Computed values

Q: What does r2SCAN+rVV10 give for FrKTe2 (space group P-62m)?
A: The distance to the convex hull is 66 meV/atom, the mass density is 4.31 g/cm3 and the heat of formation with spin-orbit effects included is -0.956 eV atom⁻¹.

Q: What does r2SCAN+rVV10 give for C12H10O2 (space group P21/c)?
A: The distance to the convex hull is 387 meV/atom, the energy of cohesion is 5.03 eV atom⁻¹ and the mass density is 1.33 g/cm3.

Q: What does r2SCAN meta-GGA give for F6Na2Np (space group C2)?
A: The distance to the convex hull is 6 meV/atom, the energy of cohesion is 4.91 eV atom⁻¹, the mass density is 5.88 g/cm3 and the heat of formation with spin-orbit effects included is -3.600 eV atom⁻¹.

Q: What does r2SCAN meta-GGA give for Ca2N4PuZr (space group P2/m)?
A: The distance to the convex hull is 8 meV/atom, the energy of cohesion is 5.63 eV atom⁻¹, the mass density is 6.92 g/cm3 and the heat of formation with spin-orbit effects included is -1.618 eV atom⁻¹.

Task: estimate the r2SCAN+rVV10 result for Pb4MnS5 (space group I4).
Answer: distance to the convex hull 38 meV/atom, energy of cohesion 3.84 eV atom⁻¹, mass density 7.05 g/cm3 and heat of formation with spin-orbit effects included -0.627 eV atom⁻¹

Task: estimate the r2SCAN+rVV10 result for CdFrGdTe3 (space group Cmcm).
Answer: distance to the convex hull 0.0 meV/atom, mass density 6.35 g/cm3 and heat of formation with spin-orbit effects included -1.270 eV atom⁻¹

Task: estimate the r2SCAN meta-GGA result for K2SbF5 (potassium pentafluoroantimonate(III)) (space group P21/c).
Answer: distance to the convex hull 0.0 meV/atom, energy of cohesion 3.91 eV atom⁻¹, mass density 3.55 g/cm3 and heat of formation with spin-orbit effects included -2.824 eV atom⁻¹

Task: estimate the r2SCAN+rVV10 result for C12H9Cl3N2Sn (space group P-1).
Answer: distance to the convex hull 290 meV/atom, energy of cohesion 4.94 eV atom⁻¹, mass density 1.99 g/cm3 and heat of formation with spin-orbit effects included -0.102 eV atom⁻¹